Simulation summary

* HfNb<sub>5</sub>Pd<sub>2</sub> in Immm, orthorhombic, (100)-plane biaxial strain: +1%: HSE mean atomic volume 18 Å3/atom
* D03 Fe<sub>3</sub>Co, (100) surface plane, terminated by 2 Fe over FeCo: r²SCAN vacuum work function 3.7 eV
* Li<sub>2</sub>InScSSe<sub>3</sub> in P1, triclinic, constrained to the Li<sub>2</sub>InAlSSe<sub>3</sub> lattice: HSE conduction-band effective mass 0.72 m_e
* In<sub>2</sub>AlAs<sub>3</sub> in Cm, monoclinic, constrained to the In<sub>2</sub>AlSb<sub>3</sub> lattice: DFT-LDA mean density of states in a window of roughly ±0.2 eV centred on E<sub>F</sub> 0.379 states/eV per atom
* Mo<sub>2</sub>Ru<sub>3</sub>Al in P4/mmm, tetragonal: optB88-vdW (remark: doubtful: it includes the strain energy of another functional's geometry) E<sub>f</sub> -0.2 eV/atom
* TaRuIrPt in Pmmm: r²SCAN imaginary part of the interband dielectric function at 0.5 eV 16, imaginary part of the interband dielectric function at 0.75 eV 23, imaginary part of the interband dielectric function at 1 eV 25, imaginary part of the interband dielectric function at 1.25 eV 26, imaginary part of the interband dielectric function at 1.5 eV 24, imaginary part of the interband dielectric function at 2 eV 36
* Ag<sub>3</sub>S<sub>2</sub>O<sub>7</sub> in P-1, triclinic, point defect N<sub>O</sub>: the study of a defect in HSE06 (with r2SCAN's lattice and size correction) defect acceptor ionization energy E<sub>A</sub> − E<sub>V</sub> calculated with HSE06 0.96 eV, HSE06 depth of the defect's deepest level from the nearer band edge 0.96 eV
* Si4GeSn3 in Cm: PET-OMat-S (machine-learned potential) mean atomic volume 26 Å3/atom
* In<sub>2</sub>AlBN<sub>4</sub> in P-6m2, hexagonal: r²SCAN calculated band gap 0.0 eV
* Pd<sub>2</sub>Pt<sub>3</sub>Cu in C2/c, monoclinic: r²SCAN intraband plasma frequency 4.24 eV, square root of the mean-square Fermi velocity 2.87 ×10⁵ m/s, interconnect figure of merit ρλ 8.95 ×10⁻¹⁶ Ω m², lowest Drude plasma frequency 3.60 eV, maximum plasma energy ħω_p 4.63 eV, figure of merit ρλ along the optimal transport axis 7.78 ×10⁻¹⁶ Ω m²
* Y<sub>3</sub>Cu<sub>2</sub>Ga<sub>7</sub> in Cmmm, orthorhombic: r²SCAN unscreened intraband plasma energy 4.63 eV, unscreened plasma energy (minimum over polarisation directions) 2.65 eV, lowest plasmon frequency 14.17 eV, plasmonic quality factor −ε<sub>1</sub>/ε<sub>2</sub> at 633 nm 0.22, α<sub>s</sub> (opaque sample) 38 %, T<sub>lum</sub> (film thickness 10 nm) 25 %
* silicon dioxide in Cc, monoclinic: r²SCAN (remark: signs depend on the cell's orientation) second-order NLO tensor element d<sub>11</sub> 0.42 pm/V, second-order NLO tensor element d<sub>12</sub> -0.25 pm/V, second-order NLO tensor element d<sub>13</sub> -0.21 pm/V, second-order NLO tensor element d<sub>32</sub> -0.12 pm/V, second-order NLO tensor element d<sub>31</sub> 0.12 pm/V, second-order NLO tensor element d<sub>33</sub> 0.01 pm/V
* SrAl2O4 in P63, Cr on Al's site: HSE (1-/2-) level relative to the valence band maximum 5.57 eV, (1-/2-) level's depth below the conduction band minimum 0.26 eV
* Y4Fe2InGe4 in C2/m: r²SCAN stiffness matrix element C<sub>46</sub> 4.1 GPa
* CuNi2(PO4)2 in P21/c: r2SCAN+U and HSE06 highest polar LO phonon frequency 1165 1/cm
* cobalt mononitride in F-43m, cubic: r²SCAN (remark: The state that began with all its spins parallel has moments of quite other sizes, and lies 37 meV per spin above this order in r2SCAN, which is far less than in the model. So its spins don't follow the model, and none of these values can be relied on) mean Co spin magnetic moment including the spin polarization it induces 1.18 μ_B